Simulation summary

| Crystal | Space group | Functional | Result |
|---|---|---|---|
| C13H12ClN3O4 | C2/c | r2SCAN+rVV10 | electric field gradient Vzz at Cl -0.24 ×10²¹ V/m²; electric field gradient asymmetry η at the chlorine nucleus 0.65; magnitude of e²qQ/h at the Cl site 0.475 MHz; highest ν_NQR(Cl) 0.253 MHz |
| C14H30CoN2O16 | P-1, no. 2 | r2SCAN+U+rVV10 | electric field gradient Vzz at N -2.87 ×10²¹ V/m²; electric field gradient asymmetry η at the nitrogen nucleus 0.71; magnitude of e²qQ/h at the N site 1.42 MHz; highest ν_NQR(N) 1.32 MHz; electric field gradient Vzz at Co -11.2 ×10²¹ V/m²; electric field gradient asymmetry η at the cobalt nucleus 0.46 |
| O5 Se1 U1 | P2_1/m, no. 11 | r2SCAN+rVV10 | electric field gradient Vzz at U 87.4 ×10²¹ V/m²; electric field gradient asymmetry η at the uranium nucleus 0.36; electric field gradient Vzz at Se -37.6 ×10²¹ V/m²; electric field gradient asymmetry η at the selenium nucleus 0.05 |
| Ge2 Mg1 Te3 | Immm, no. 71 | r2SCAN+rVV10 | electric field gradient Vzz at Mg 0.04 ×10²¹ V/m²; electric field gradient asymmetry η at the magnesium nucleus 0.85; magnitude of e²qQ/h at the Mg site 0.193 MHz; highest ν_NQR(Mg) 0.052 MHz; electric field gradient Vzz at Ge -1.98 ×10²¹ V/m²; electric field gradient asymmetry η at the germanium nucleus 0.24 |